Task: estimate the r2SCAN+U result for Sr2CrO4Cl in Pbcm (at 300 K).
Answer: C_V/V 1.93 MJ/(m³ K)

Task: estimate the r2SCAN+U result for Rb2Ni(H2P2O7)2·2H2O in P-1 (at 300 K).
Answer: C_V/V 1.94 MJ/(m³ K)

Q: What does r2SCAN give for α-GaPO₄ (calculated at 600 K)?
A: The C_V/V is 2.76 MJ/(m³ K).